Computed values

Q: What does r²SCAN give for Be<sub>2</sub>CuBaF<sub>8</sub> (C2/m, No. 12)?
A: The magnetisation μ<sub>0M</sub> is 0.073 T.

Q: What does r²SCAN give for Li2Bi2O5 (C2/m)?
A: The net spin moment is 0.0 μ_B/atom.

Task: estimate the r²SCAN result for the (100) surface of TmPtSi (Pnma) (ending in 2 Tm over Si).
Answer: work function Φ 3.3 eV

Task: estimate the GGA-PBEsol result for W3VN4 (Fmm2).
Answer: near-Fermi-level density of states (DOS, window half-width ≈ 0.4 eV) 0.509 states/eV per atom